Calculated properties

Formula & Space group & System & Method & Result \\
\hline
SbTeI & P3m1 & orbitals: I Sb Te & r2SCAN+rVV10 & E_exf 17.0 meV/Å^2; I s contribution to the monolayer valence band maximum 0.00 %; proportion of iodine p states at the top of the valence band of a free-standing single layer 33 %; Sb s contribution to the monolayer valence band maximum 16 %; proportion of antimony p states at the top of the valence band of a free-standing single layer 4 %; Te s contribution to the monolayer valence band maximum 0.00 % \\
Pr7O8Te2 & I4mm & - & r2SCAN+rVV10 & E_exf 47.6 meV/Å^2; exfoliation energy per unit area without the van der Waals term 38.3 meV/Å^2 \\
Na2Sn2S3 & Cm & - & r2SCAN+rVV10 & E_exf 30.9 meV/Å^2; exfoliation energy 89 meV/atom; exfoliation energy without layer relaxation 38.4 meV/Å^2; ΔV_vac across the monolayer 1.30 eV; monolayer thickness between outermost atomic centers 6.43 Å \\
intermetallic BaCaPdZn & R3m & - & r2SCAN+rVV10 & E_exf 42.4 meV/Å^2; exfoliation energy 178 meV/atom; exfoliation energy relative to a lower-energy bulk stacking 43.2 meV/Å^2; Fermi-level DOS of the isolated layer 0.76 per eV per atom; ΔV_vac across the monolayer 0.13 eV \\
CuIrTe2 (copper iridium telluride) & R-3m & - & r2SCAN+rVV10 & E_exf 32.5 meV/Å^2; exfoliation energy per unit area without the van der Waals term 8.9 meV/Å^2 \\
TiTaSe4 (titanium tantalum selenide) & P2/m & - & r2SCAN+rVV10 & E_exf 22.7 meV/Å^2; exfoliation energy 81 meV/atom; Fermi-level DOS of the isolated layer 0.37 per eV per atom; monolayer work function 5.07 eV; monolayer thickness between outermost atomic centers 3.18 Å \\
Hf2Te3 & P3m1 & - & r2SCAN+D4 & E_exf 20.9 meV/Å^2; exfoliation energy per unit area without the van der Waals term 8.8 meV/Å^2 \\
Cu6BC5N2 & P3m1 & - & r2SCAN+rVV10 & E_exf 44.8 meV/Å^2; exfoliation energy per unit area without the van der Waals term 14.3 meV/Å^2 \\
CuSb2F12 & P-1 & - & r2SCAN+rVV10 & E_exf 18.5 meV/Å^2; exfoliation energy 29 meV/atom; ionization potential (IP) of the isolated layer 9.36 eV \\
C11H9CeN2O7 & P-1 & - & r2SCAN+rVV10 & E_exf 20.1 meV/Å^2; exfoliation energy 24 meV/atom; ionization potential (IP) of the isolated layer 3.24 eV; χ (monolayer) 2.38 eV \\
Te3SeO8 & P-1 & - & r2SCAN+rVV10 & E_exf 27.3 meV/Å^2; exfoliation energy 36 meV/atom; ionization potential (IP) of the isolated layer 6.37 eV \\